crystal  space group  functional  unit-cell volume (12 atoms) [Å³]
AlNiGe  F-43m, cubic  LAK  179.8